DFT results

Compound & Symmetry & System & Functional & Remark & Formation energy with Fermi level in mid gap [eV] \\
\hline
Ga1 Ni2 Sb1 Ti2 & I$\bar{4}$2d, #122 & Se$_\text{Sb}$, at the chemical potential limit most favorable to the defect & r²SCAN with HSE06 band edges & further charges may be stable & 0.70 \\